## KSbF6 (space group Fm-3m), +0.5% uniaxial strain along [001]
GGA-PBEsol results
density: 2.453 g/cm³
⟨dNN⟩: 1.995 angstrom
minimum distance from F to its nearest neighbors: 1.906 angstrom
maximum first-shell bond length around fluorine: 1.907 angstrom
mean strain normal to the load axis: -0.036 %
lab value: unstrained KSbF6 (cubic, Ia-3): density 3.457 g/cm³

## VMoO5 (space group Pnma)
r2SCAN+U results
magnetic moment per atom: 0.00 μB per atom

## Ba2YPaO6 (space group C2/m)
r2SCAN + SOC results
hole-band spin splitting: 0.00 meV
spin-splitting parameter α of the valence band: 0.00 eV Å
conduction-band spin splitting: 0.00 meV
spin-splitting strength α in the conduction band: 0.00 eV Å

## CsKCo2Cl8 (space group P-1)
r2SCAN+U+rVV10 shifted to the HSE06 gap results
n(0): 1.79
ε_inf: 3.20
n at 589 nm: 1.91
zero-frequency electronic birefringence Δn(0): 0.010
Δn at 589 nm: 0.036
direct optical absorption onset E_onset at 1 μm⁻¹: 2.59 eV